Calculated properties

At the PET-OMat-S (machine-learned potential) level, CoPt4Ge3 [I4/mmm] shows a volume of the unit cell (16 atoms) of 247.7 Å³.
According to r²SCAN, ZnP3 [R-3m] has a volume of the unit cell (hexagonal axes) of 413.5 Å³ and a number of formula units Z of 6.
According to r²SCAN, Ti2V11 [R-3m] has a volume of the unit cell (hexagonal axes, Z = 3) of 555.8 Å³ and a volume per atom of 14.25 Å³.
According to r2SCANh, Ca5Sb2Te2 [Cmce] has a volume of the unit cell (36 atoms) of 1137 Å³ and a volume per atom of 31.57 Å³.
At the HSEsol level, Ga4SnSe8 [R3m] shows a volume of the unit cell (hexagonal axes) of 893.9 Å³, a number of formula units Z of 3 and a volume per atom of 22.92 Å³.
At the DFT-LDA level, Nb3ReS8 [R3m] shows a volume of the unit cell (hexagonal axes, Z = 3) of 629.9 Å³ and a volume per atom of 17.50 Å³.
According to r²SCAN, Ti3MoN2 [Imm2] has a volume of the unit cell (Z = 2) of 149.7 Å³.
According to r²SCAN, HfTiO4 [I41/a] has a volume of the unit cell of 254.6 Å³ and a number of atoms in the cell of 24.
At the HISS level, HfAlSe [P4/nmm] shows a volume of the unit cell (6 atoms) of 114.8 Å³.
According to PBE+U, monoclinic NaNiO2 has a volume of the unit cell of 82.27 Å³ and a number of atoms in the cell of 8.
At the PET-MAD-S 1.6 (machine-learned potential) level, Ba8Sb3P [Amm2] shows a volume of the unit cell of 982.3 Å³, a number of atoms in the cell of 24 and a volume per atom of 40.93 Å³.
According to r²SCAN, HfIrZnAl [F-43m] has a volume of the unit cell (Z = 4) of 250.4 Å³ and a volume per atom of 15.65 Å³.
At the GGA-PBEsol level, Al2CS [P3m1] (remark: doubtful) shows a volume of the unit cell of 61.42 Å³, a number of formula units Z of 1 and a volume per atom of 15.36 Å³.
At the r²SCAN level, TaRu2Zn [Fm-3m] shows a volume of the unit cell of 231.7 Å³, a number of formula units Z of 4 and a volume per atom of 14.48 Å³.
According to r2SCAN+rVV10, Ca3PdO4 [C2/m] has a volume of the unit cell of 210.7 Å³, a number of formula units Z of 2 and a volume per atom of 13.17 Å³.
According to r2SCAN+rVV10, NiCu4 [I4/m] has a volume of the unit cell of 110.5 Å³, a number of formula units Z of 2 and a volume per atom of 11.05 Å³.
At the r2SCAN+rVV10 level, Rb2GeSe3 [C2/m] shows a volume of the unit cell (24 atoms) of 807.8 Å³ and a volume per atom of 33.66 Å³.
According to OFR2, ThSi [Pnma] has a volume of the unit cell of 190.8 Å³ and a number of formula units Z of 4.
According to EAM (force field), TaTiMo10 [P-1] has a volume of the unit cell (Z = 1) of 191.1 Å³.
At the MACE-MPA-0+D3(BJ) (machine-learned potential) level, In2Al4As5Sb [P3m1] shows a volume of the unit cell of 306.5 Å³ and a number of formula units Z of 1.
According to r²SCAN, NdZnAsO [R-3m] has a volume of the unit cell (hexagonal axes, Z = 6) of 450.2 Å³.
According to PET-OMAD-S (machine-learned potential), Sc2AlGaW2O12 [P-3] has a volume of the unit cell (18 atoms) of 190.4 Å³.
At the r²SCAN level, Li2InAlS2Se2 [C2] shows a volume of the unit cell (16 atoms) of 366.8 Å³ and a volume per atom of 22.93 Å³.
According to SevenNet-0 (machine-learned potential), KYTe2 [R-3m] has a volume of the unit cell (hexagonal axes) of 435.1 Å³ and a number of atoms in the cell of 12.
At the HSE level, TlSbTeO6 [P312] shows a volume of the unit cell of 152.9 Å³ and a number of formula units Z of 1.
According to rVV10, SnSeTe [P-3m1] has a volume of the unit cell of 175.6 Å³ and a number of atoms in the cell of 6.
According to MACE-MPA-0 (machine-learned potential), lacunar spinel GaTa4Se8 has a volume of the unit cell (52 atoms) of 1168 Å³.
At the GGA-PBEsol level, Hf3SnSi [Cmmm] (remark: doubtful) shows a volume of the unit cell (20 atoms) of 391.6 Å³.
According to r²SCAN, CaIr2Ge2 [I4/mmm] has a volume of the unit cell of 179.2 Å³ and a number of atoms in the cell of 10.
According to DFT-LDA, HfPdCuGe2 [I-4m2] has a volume of the unit cell (Z = 2) of 152.9 Å³.
According to r²SCAN, Hf2GeO6 [I41/a] has a volume of the unit cell of 766.8 Å³ and a number of atoms in the cell of 72.
At the GGA-PBE level, Sc2VCrC4 [Pmmn] shows a volume of the unit cell (Z = 2) of 168.6 Å³.